Calculated properties

- tetragonal TaCuGe2 in P4/nmm: DFT (PBEsol) bulk modulus 164 GPa
- tetragonal TaIr5Al4 in P4/mmm: DFT (r2SCAN) bulk modulus 263 GPa